Computed values

Task: estimate the HSE06 result for Mg_Ti in a-TiO2 (remark: this method failed its lab check; a learned potential made the glass).
Answer: standard deviation of the (0/-1) charge transition level above the VBM across sites 0.24 eV, standard deviation of the (-1/-2) charge transition level above the VBM across sites 0.08 eV and standard deviation of the (0/-2) charge transition level above the VBM across sites 0.12 eV

Task: estimate the HSE06 result for N_i in a-Al2O3 (remark: this method failed its lab check; a learned potential made the glass).
Answer: standard deviation of the (+1/0) charge transition level above the VBM across sites 0.21 eV, standard deviation of the (0/-1) charge transition level above the VBM across sites 0.41 eV, standard deviation of the (-1/-2) charge transition level above the VBM across sites 0.42 eV, standard deviation of the (-2/-3) charge transition level above the VBM across sites 0.84 eV, standard deviation of the (0/-2) charge transition level above the VBM across sites 0.35 eV and standard deviation of the (-1/-3) charge transition level above the VBM across sites 0.49 eV

Task: estimate the HSE06 result for O_i in a-Al2SiO5 (remark: this method failed its lab check; a learned potential made the glass; HSE06 spreads holes too much in silica).
Answer: standard deviation of the (+1/0) charge transition level above the VBM across sites 0.58 eV, standard deviation of the (0/-1) charge transition level above the VBM across sites 0.29 eV, standard deviation of the (-1/-2) charge transition level above the VBM across sites 0.51 eV and standard deviation of the (0/-2) charge transition level above the VBM across sites 0.27 eV